DFT results

D019 NbCo3; r2SCAN meta-GGA; unit cell volume 96.48 Å³; number of atoms in the cell 8; volume per atom 12.06 Å³
Ba3WC3 in #173; r2SCAN meta-GGA; cell volume V (14 atoms) 377.4 Å³
SrMg(CO3)2 in #148; r2SCAN meta-GGA; unit cell volume (hexagonal axes, Z = 3) 343.8 Å³
sulvanite Cu3NbS4 in P-43m; MACE-MPA-0 (machine-learned potential); cell volume V 170.8 Å³; number of atoms in the cell 8; volume per atom 21.36 Å³
NaPF6 in #225; PET-MAD-S 1.6 (machine-learned potential); volume of the unit cell (32 atoms) 463.9 Å³
NiVO4 in #13; DFT (PBEsol); cell volume (12 atoms) 109.0 Å³
Ta2RuCu in #99; DFT (PBEsol); conventional cell volume 60.35 Å³; number of atoms in the cell 4
ScAg3Au in Cm; r2SCAN meta-GGA; volume of the unit cell 177.1 Å³; number of formula units Z 2; volume per atom 17.71 Å³
Mg2InB6 in Cmmm; PET-OMAD-S (machine-learned potential); unit-cell volume 181.2 Å³; number of formula units Z 2
Nb3MoO6 in #146; DFT (PBEsol); volume of the conventional unit cell (hexagonal axes, Z = 3) 332.9 Å³; volume per atom 11.10 Å³
SrAgScTeO6 in P21; r2SCAN meta-GGA; unit cell volume (Z = 2) 250.4 Å³
Ca3ZrCAs2 in #187; MACE-MPA-0 (machine-learned potential); volume of the conventional unit cell (7 atoms) 178.8 Å³
Sc2Pt2In in #127; DFT (PBEsol); volume of the conventional unit cell (10 atoms) 185.9 Å³
SrTa2O6 in P4/mmm; r2SCAN meta-GGA; cell volume V (Z = 1) 123.8 Å³
calcite-type GaBO3; HSE06 hybrid DFT; volume of the unit cell (hexagonal axes) 257.4 Å³; number of atoms in the cell 30
In3GaAlN5 in #160; GFN1-xTB (tight binding); unit cell volume (hexagonal axes) 463.4 Å³; number of formula units Z 3
antiperovskite Ni3MgC; SevenNet-0 (machine-learned potential); unit cell volume (Z = 1) 55.36 Å³
Co5Pd in #164; SevenNet-l3i5 (machine-learned potential); cell volume (Z = 1) 71.02 Å³
Ge7Si in C2/m; DFT (PBE); cell volume 756.5 Å³; number of formula units Z 4; volume per atom 23.64 Å³
Y2Si9B36C in #8; r2SCAN meta-GGA; cell volume V (96 atoms) 970.6 Å³
MnO(OH)2 in #8; r2SCAN+U+rVV10; volume of the unit cell (24 atoms) 193.7 Å³
NpI3 in P63/m; r2SCAN meta-GGA; volume of the conventional unit cell 314.3 Å³; number of atoms in the cell 8; volume per atom 39.29 Å³
tetragonal SiS2 in #122; DFT-LDA; cell volume V 248.1 Å³; number of atoms in the cell 12; volume per atom 20.68 Å³
Cu2ZnSnSe4 in I-42m; DFT (PBEsol); conventional cell volume (16 atoms) 363.5 Å³